formula; symmetry; theory; result
tetragonal GaSc₂N₃; #139; HSE06; volume of the unit cell (12 atoms) 129.0 Å³
tetragonal SrCs₂H₄; #139; PBEsol; volume of the unit cell (Z = 2) 349.7 Å³
monoclinic BiZrPt₁₆; #12; HSEsol; volume of the unit cell (36 atoms) 555.8 Å³
hexagonal RuMoGe; #187; PBEsol; "volume of the unit cell (3 atoms) 42.87 Å³; volume per atom 14.29 Å³"